Simulation summary

Crystal & Space group & Functional & Result \\
\hline
Ba$_2$Sr$_2$La$_2$Cu$_6$O$_{13}$ & Fmm2 & HSE06 hybrid DFT & largest sphere-integrated Cu moment magnitude 0.69 μ_B \\
Pa$_2$I$_8$Cl & C2/m & HSE06 hybrid DFT & largest sphere-integrated Pa moment magnitude 0.48 μ_B \\
KBaFeO$_3$ & Cmce & HSE06 hybrid DFT & largest sphere-integrated Fe moment magnitude 3.70 μ_B; largest sphere-integrated O moment magnitude 0.21 μ_B \\
CuCrF$_5$ & C2/c & HSE06 hybrid DFT & largest sphere-integrated Cr moment magnitude 2.42 μ_B; largest sphere-integrated Cu moment magnitude 0.83 μ_B \\
K4NaMg3F12 & Im-3m & HSE06 hybrid DFT & largest sphere-integrated F moment magnitude 0.10 μ_B \\
K$_2$USbO$_6$ & Fm$\bar{3}$m & HSE06 hybrid DFT & largest sphere-integrated U moment magnitude 0.88 μ_B \\
Rb$_2$TlCu$_2$F$_7$ & I4/mmm & HSE06 hybrid DFT & largest sphere-integrated Cu moment magnitude 0.84 μ_B \\
Mn$_7$Sb(PO$_4$)$_{12}$ & P1 & HSE06 hybrid DFT & largest sphere-integrated Mn moment magnitude 2.63 μ_B; largest sphere-integrated O moment magnitude 0.21 μ_B \\